| compound | symmetry | theory | E<sub>f</sub> [eV atom⁻¹] |
|---|---|---|---|
| monoclinic CsF<sub>4</sub>Sb | C2 | SevenNet-0 (machine-learned potential) | -2.5 |